First-principles data

According to r2SCAN with HSE06 band edges, a vacancy on the vanadium sublattice in V2Te2O9 (#14) (site 4e at 0.29 0.54 0.26, in the growth that favours it most) has a charge-state -5 formation energy (EF at the VB maximum) of 15.55 eV.